Computed values

r²SCAN run on triclinic AgPRbS3 (P-1, triclinic) finished: M_tot per f.u. = 0.00 Bohr magnetons
r²SCAN run on tetragonal AuCoCu2GeRe (P4/nmm, tetragonal) (remark: the magnetic order is undecided) finished: net magnetic moment = 0.98 μB per formula unit
GGA-PBEsol run on rhombohedral Ba2HfO6Pb (R-3, rhombohedral) finished: total spin moment = 0.00 μB per formula unit
HSE06+D3 run on Sn12PoS23 (R3) finished: magnetic moment per formula unit = 0.00 μB
r²SCAN+rVV10 run on RbPbF3 (Pna21) finished: magnetic moment = 0.00 μB per formula unit
r²SCAN run on tetragonal Co3Mg3Sc2 (P4/mmm, tetragonal) finished: total magnetic moment per formula unit = 0.00 μB
GGA-PBEsol run on La2NiSe2S2 (I4/mmm) (remark: the magnetic order is undecided) finished: M_tot per f.u. = 0.00 Bohr magnetons
r²SCAN run on hexagonal Co12P7Y2 (P-6, hexagonal) finished: total magnetic moment per formula unit = 9.14 μB